Calculated properties

Compound	Space group	Case	expt.	Functional	Result
orthorhombic F4FeNa2	Cmmm, #65	transition: Curie	-	PBE force theorem	paramagnetic Curie temperature θ_p (force theorem) 14 K
hexagonal cobalt	P63/mmc, #194	transition: Curie	Co (Fm-3m): Curie-Weiss temperature 1400 K (fit 1500 to 1720 K); Co (hcp, P63/mmc): spin-wave stiffness 500 meV Å² (298 K)	PBE force theorem	paramagnetic Curie temperature θ_p (force theorem) 1581 K; magnon bandwidth from the magnetic force theorem 667 meV; coefficient D of the long-wavelength magnon dispersion ħω ≈ Dq² from the force theorem 621 meV Å²
triclinic F3LiNi	P1, #1	transition: Curie	-	PBE force theorem	paramagnetic Curie temperature θ_p (force theorem) -131 K
cubic HMnPd3	Pm-3m, #221	transition: Curie	-	PBE force theorem	paramagnetic Curie temperature θ_p (force theorem) 316 K; magnon bandwidth from the magnetic force theorem 86 meV
monoclinic Cl14Mn3Re2	C2, #5	transition: Curie	-	PBE force theorem	paramagnetic Curie temperature θ_p (force theorem) -420 K
rhombohedral manganese monochloride	R-3m, #166	transition: Néel	-	PBE force theorem	paramagnetic Curie temperature θ_p (force theorem) -386 K; magnon bandwidth from the magnetic force theorem 77 meV; spin-wave velocity (magnetic force theorem) 22.7 km/s
Y2Co17	R-3m	transition: Curie	-	PBE force theorem	paramagnetic Curie temperature θ_p (force theorem) 1527 K; magnon bandwidth from the magnetic force theorem 691 meV; coefficient D of the long-wavelength magnon dispersion ħω ≈ Dq² from the force theorem 762 meV Å²